Formula	Space group	Case	Functional	Remark	Result
In<sub>2</sub>Ga<sub>3</sub>Bi<sub>2</sub>	C2/m	-	r2SCAN+rVV10	-	permittivity at 633 nm (ε1) -28; permittivity at 633 nm (ε2) 26
amorphous SiO<sub>2</sub>	-	holes trapped by the film itself, average over sites	DFT-HSE06	this method failed its lab check; a learned potential made the glass; HSE06 spreads holes too much in silica; often metastable	transition level above valence band (+1/0) -0.05 eV; transition level below conduction band (+1/0) 7.54 eV
Zn<sub>2</sub>AsN<sub>3</sub>	Cmc2<sub>1</sub>	-	DFT-r2SCAN	-	volume 11.5 Å³ per atom
Ca<sub>5</sub>Bi<sub>2</sub>O<sub>2</sub>	P4/mmm	-	r2SCAN0	-	calculated band gap 2.26 eV
LiSrBi	Pnma	-	DFT-HSE06	-	calculated least direct gap 1.05 eV; calculated band gap with spin-orbit coupling 0.48 eV; calculated least direct gap with spin-orbit coupling 0.49 eV
Hf<sub>3</sub>N<sub>4</sub>	R-3m	-	DFT-r2SCAN	-	electron Frohlich coupling 1.21; electron polaron binding 83 meV; electron polaron mass 0.80 m_e; hole Frohlich coupling 0.920; hole polaron binding 63 meV; hole polaron mass 0.50 m_e
Ag2SiF6	C2/m	-	DFT-r2SCAN	-	calculated least direct gap slope with log volume 1.32 eV; hydrostatic bulk modulus 24.2 GPa
Hf<sub>3</sub>Co<sub>4</sub>Ge<sub>2</sub>Si<sub>2</sub>	Immm	-	HSE12s	-	calculated band gap 0.00 eV